Computed values

Crystal	Space group	Method	Remark	Result
HfNiAu	I4mm	r2SCAN	-	magnetic moment 0.00 μB per formula unit
orthorhombic Cr1 F5 K1	Immm	r²SCAN+U	-	magnetic moment per formula unit 0.00 μB
orthorhombic Ba1 La1 Si2	Amm2	r2SCAN	-	net magnetisation per formula unit 0.00 μB
orthorhombic Ni1 Si3 U1	Cmmm	r2SCAN	-	magnetic moment 0.00 μB/formula unit
WRhCo2	P4/mmm	PBE	another spin order may be lower	total magnetic moment per formula unit 0.68 μB
orthorhombic Hf2 Ir3 Ru1 Ti2	Amm2	OFR2	-	total spin moment 0.00 μB/formula unit
cubic Al16 Fe32 V15 W1	Im-3m	r2SCAN	-	total spin moment per formula unit 0.00 μB
triclinic B2 H1 Li1 O5 Zn1	P1	HSE06	-	magnetic moment per formula unit 0.00 μB